{"formula": "Mg3Ir2Sc3", "sg": "#189", "xc": "MS-B86bl", "unit cell volume (Z = 1) [Å³]": 160.6}
{"formula": "PuLiNaCl5", "sg": "#15", "xc": "r2SCAN+rVV10", "unit cell volume (32 atoms) [Å³]": 863.0}
{"formula": "Ca2LaO2", "sg": "R-3m", "xc": "r2SCAN+rVV10", "cell volume V (hexagonal axes, 15 atoms) [Å³]": 292.0, "volume per atom [Å³]": 19.47}
{"formula": "FrCsAgInCl6", "sg": "F-43m", "xc": "r2SCAN+D3(BJ)", "cell volume V (Z = 4) [Å³]": 1151}
{"formula": "orthorhombic barium indate", "xc": "PBE+D3", "volume of the conventional unit cell (36 atoms) [Å³]": 639.0, "volume per atom [Å³]": 17.75}
{"formula": "indium sesquioxide", "sg": "#12", "xc": "PET-OMAD-S (machine-learned potential)", "conventional cell volume (Z = 4) [Å³]": 264.7}
{"formula": "MoW2Nb", "sg": "#10", "xc": "PBE", "unit cell volume (4 atoms) [Å³]": 65.85}
{"formula": "Ba3SiO4I2", "sg": "P-1", "xc": "PBE", "volume of the unit cell [Å³]": 547.8, "number of atoms in the cell": 20, "volume per atom [Å³]": 27.39}
{"formula": "TlYRbCsCl6", "sg": "#216", "xc": "rev-vdW-DF2", "conventional cell volume [Å³]": 1438, "number of formula units Z": 4}
{"formula": "Rb2GeOS2", "sg": "#12", "xc": "r2SCAN+rVV10", "conventional cell volume [Å³]": 653.5, "number of atoms in the cell": 24}
{"formula": "C2H8Cl2N4Se2Zn", "sg": "#2", "xc": "MACE-MPA-0+D3(BJ) (machine-learned potential)", "volume of the unit cell [Å³]": 550.9, "number of formula units Z": 2}
{"formula": "niobia", "sg": "#38", "xc": "r2SCAN", "cell volume V (Z = 2) [Å³]": 230.4}
{"formula": "Co7Pd", "sg": "P-6m2", "xc": "MACE-MPA-0 (machine-learned potential)", "unit cell volume (8 atoms) [Å³]": 92.35}
{"formula": "ordered Zr0.5Hf0.5NbN2", "sg": "#187", "xc": "r2SCAN", "cell volume [Å³]": 89.62, "number of atoms in the cell": 8}
{"formula": "Pb2CdMgO4", "sg": "#99", "xc": "rev-vdW-DF2", "volume of the conventional unit cell [Å³]": 131.6, "number of formula units Z": 1, "volume per atom [Å³]": 16.45}
{"formula": "Ni2Nb", "sg": "#69", "xc": "HSE06", "volume of the unit cell (Z = 4) [Å³]": 154.5}
{"formula": "GeWO5", "sg": "#51", "xc": "MACE-MPA-0 (machine-learned potential)", "cell volume [Å³]": 159.0, "number of atoms in the cell": 14, "volume per atom [Å³]": 11.35}
{"formula": "Ruddlesden–Popper V2Sr3O7", "sg": "#139", "xc": "r2SCAN", "conventional cell volume (24 atoms) [Å³]": 294.4}
{"formula": "3R-NbS2", "sg": "R3m", "xc": "PBE+D3(BJ)", "unit cell volume (hexagonal axes) [Å³]": 166.0, "number of atoms in the cell": 9}
{"formula": "Mo8NiCr7B8", "sg": "#8", "xc": "r2SCAN", "volume of the unit cell [Å³]": 512.9, "number of formula units Z": 2}
{"formula": "ordered Sc0.4In0.2Al0.4N", "sg": "#166", "xc": "r2SCAN", "cell volume (hexagonal axes) [Å³]": 311.2, "number of atoms in the cell": 30}
{"formula": "RuLa2Li", "sg": "#225", "xc": "r2SCAN", "unit cell volume [Å³]": 385.1, "number of atoms in the cell": 16}
{"formula": "AgGaTe2", "sg": "I-42d", "xc": "r2SCAN", "cell volume (Z = 4) [Å³]": 488.2, "volume per atom [Å³]": 30.51}
{"formula": "Al5RuNi4", "sg": "#123", "xc": "r2SCAN", "volume of the conventional unit cell [Å³]": 121.0, "number of atoms in the cell": 10, "volume per atom [Å³]": 12.10}